We ran r2SCAN+rVV10 on C6H4O2N2 [P-1] and found that its volume of the unit cell is 280.0 Å³ and its number of atoms in the cell is 28.

When KLiMgO2 [C2/m] is calculated with PBEsol, the unit-cell volume is 258.1 Å³ and the number of atoms in the cell is 20.

When Ce2Ni3Si5 (cerium nickel silicide) [Ibam] is calculated with r2SCAN, the cell volume is 624.8 Å³ and the number of atoms in the cell is 40.

When magnesium silicide (Mg2Si) [Fm-3m] is calculated with r2SCAN0, the volume of the unit cell is 251.1 Å³, the number of atoms in the cell is 12 and the volume per atom is 20.93 Å³.

We ran r2SCAN+rVV10 on C8H12F6N4O6S2Zn [P-1] and found that its volume of the unit cell is 833.0 Å³ and its number of atoms in the cell is 78.

We ran SevenNet-l3i5 (machine-learned potential) on GeHfO3 [Pm-3m] and found that its volume of the unit cell is 68.36 Å³ and its number of atoms in the cell is 5.

When GeSc2SeTe3 [R3m] is calculated with rVV10, the unit cell volume (hexagonal axes) is 613.2 Å³ and the number of formula units Z is 3.

We ran r2SCAN on Sc3Ge2 (scandium germanide) [P4/mbm] and found that its unit-cell volume (Z = 2) is 200.3 Å³.

When MgSc2HfTe6 (magnesium scandium hafnium telluride) [Fdd2] is calculated with r2SCAN+rVV10, the unit cell volume is 2367 Å³, the number of atoms in the cell is 80 and the volume per atom is 29.59 Å³.

We ran r2SCAN+rVV10 on SrGeSe2 [Pmc21] and found that its unit-cell volume (Z = 2) is 206.9 Å³.

We ran r2SCAN+SOC on LaAuIn intermetallic [P-62m] and found that its unit cell volume (Z = 3) is 227.4 Å³.

We ran r2SCAN on SrTbAl3O7 [Cmm2] and found that its cell volume V is 621.6 Å³ and its number of formula units Z is 4.

When In4GaAlN6 (indium gallium aluminum nitride) [Cm] is calculated with GFN1-xTB (tight binding), the conventional cell volume (Z = 2) is 374.0 Å³.

When Hf2ZrAl intermetallic [Pmm2] is calculated with r2SCAN, the cell volume is 83.47 Å³ and the number of formula units Z is 1.

When AgAu [P4/mmm] is calculated with PBEsol, the unit cell volume (2 atoms) is 33.56 Å³ and the volume per atom is 16.78 Å³.

We ran PET-OMat-S (machine-learned potential) on Sr2Au3Pb intermetallic [R-3m] and found that its unit-cell volume (hexagonal axes) is 466.6 Å³, its number of formula units Z is 3 and its volume per atom is 25.92 Å³.

We ran PW91 on PtAu intermetallic [Pm-3m] and found that its unit cell volume (Z = 1) is 33.52 Å³.

We ran r2SCAN+U on Ni5O6 (nickel oxide) [Cm] and found that its unit cell volume (22 atoms) is 216.7 Å³ and its volume per atom is 9.850 Å³.

We ran PBEsol on Ti2CS [P63/mmc] and found that its volume of the unit cell is 96.65 Å³ and its number of formula units Z is 2.

When TiTa11WSi3B14 [Pmmn] is calculated with PBEsol, the volume of the conventional unit cell (Z = 2) is 653.4 Å³.

When beta-Mn-type Mo3Al2C is calculated with HSE06, the unit cell volume (Z = 4) is 316.6 Å³ and the volume per atom is 13.19 Å³.

We ran r2SCAN on W3Mo5 intermetallic [P4mm] and found that its unit cell volume is 125.9 Å³, its number of formula units Z is 1 and its volume per atom is 15.73 Å³.

When K4BN2Cl [Cmmm] is calculated with r2SCAN, the volume of the conventional unit cell (16 atoms) is 361.9 Å³.

When FeB2 [P63/mmc] is calculated with rVV10, the unit cell volume is 46.31 Å³ and the number of formula units Z is 2.